Q: What does PET-OMat-S (machine-learned potential) give for Hf₂TiN₃ (C2/m)?
A: The unit cell volume is 266.1 Å³ and the number of formula units Z is 4.

Task: estimate the PBEsol result for calcium zinc oxysulfide (P6₃mc).
Answer: unit cell volume 135.9 Å³, number of formula units Z 2 and volume per atom 16.99 Å³

Task: estimate the HSE06 result for Ba₅Sb₂O₂ (C2/m).
Answer: unit cell volume (Z = 2) 615.8 Å³

Q: What does r²SCAN+rVV10 give for LaAc₄S₅ (I4/m)?
A: The unit cell volume is 550.0 Å³ and the number of atoms in the cell is 20.

Task: estimate the r²SCAN result for Nb4W2Si3Ge (Imma).
Answer: unit cell volume 619.8 Å³ and number of atoms in the cell 40

Task: estimate the PBE+U result for Ag₂NiSe₂O₆ (R-3m).
Answer: unit cell volume (hexagonal axes) 451.1 Å³ and number of atoms in the cell 33

Task: estimate the GFN1-xTB (tight binding) result for ordered Ga₀.₂₅Al₀.₇₅As (Amm2).
Answer: unit cell volume (16 atoms) 355.8 Å³

Task: estimate the HSE06 result for KPbF₃ (Pnma).
Answer: unit cell volume (20 atoms) 399.4 Å³